r2SCAN+rVV10 run on C7H7BBr2O4 (P-1) finished: closest H–O contact distance = 0.98 Å, closest C–H contact distance = 1.08 Å, closest C–O contact distance = 1.23 Å, closest B–O contact distance = 1.36 Å, C–C nearest-neighbor distance = 1.38 Å, closest C–Br contact distance = 1.89 Å
r²SCAN run on Sc2Au2Al (P4/mbm) finished: closest Sc–Au contact distance = 2.73 Å, closest Au–Al contact distance = 2.88 Å
r²SCAN run on Ti2Pd9Al (P4/mmm) finished: closest Ti–Pd contact distance = 2.70 Å, Pd–Pd nearest-neighbor distance = 2.74 Å, closest Pd–Al contact distance = 2.75 Å
r²SCAN run on CaYPd5Ge2 (P4/mmm) finished: closest Pd–Ge contact distance = 2.44 Å, closest Ca–Pd contact distance = 2.93 Å, Pd–Pd nearest-neighbor distance = 2.93 Å, closest Y–Pd contact distance = 3.23 Å
r²SCAN run on CaHf4Pd5 (P4/mmm) finished: closest Hf–Pd contact distance = 2.74 Å, closest Ca–Pd contact distance = 3.22 Å
r²SCAN run on La2PtAl3 (P63/mmc) finished: closest Pt–Al contact distance = 2.67 Å, La–La nearest-neighbor distance = 3.10 Å
r²SCAN run on ZrTi7Ni5 (Imm2) finished: closest Ti–Ni contact distance = 2.46 Å, Ti–Ti nearest-neighbor distance = 2.65 Å, closest Zr–Ti contact distance = 2.99 Å
r2SCAN+rVV10 run on rock-salt EuSe finished: closest Eu–Se contact distance = 3.04 Å
r²SCAN run on RhZnIn (Cmcm) finished: closest Rh–Zn contact distance = 2.55 Å, closest Rh–In contact distance = 2.79 Å
r²SCAN run on Sm2AlGe6 (C2/m) finished: Ge–Ge nearest-neighbor distance = 2.48 Å, closest Al–Ge contact distance = 2.51 Å, closest Sm–Ge contact distance = 3.09 Å
r2SCAN+rVV10 run on CuI (P4/nmm) finished: closest Cu–I contact distance = 2.64 Å
r²SCAN run on Ir2FeSi (P4/mmm) finished: closest Ir–Si contact distance = 2.47 Å, closest Ir–Fe contact distance = 2.73 Å
r2SCAN+rVV10 run on TlPdNpS3 (P21/m) finished: closest Pd–S contact distance = 2.32 Å, closest Np–S contact distance = 2.66 Å, closest Tl–S contact distance = 3.18 Å
r2SCAN+rVV10 run on NpI2Cl3 (Imm2) finished: closest Np–Cl contact distance = 2.47 Å, closest Np–I contact distance = 2.87 Å
r²SCAN run on Y3CuZn2 (Cmmm) finished: closest Y–Cu contact distance = 3.00 Å, closest Y–Zn contact distance = 3.06 Å
r²SCAN run on LaEuPd2 (Amm2) finished: Pd–Pd nearest-neighbor distance = 2.92 Å, closest Eu–Pd contact distance = 3.08 Å, closest La–Pd contact distance = 3.08 Å